DFT results

1. ScNiGa2 (space group Cmcm): r²SCAN C11 215 GPa, C12 65.8 GPa, C13 111 GPa, C22 201 GPa, C23 65.3 GPa, C33 181 GPa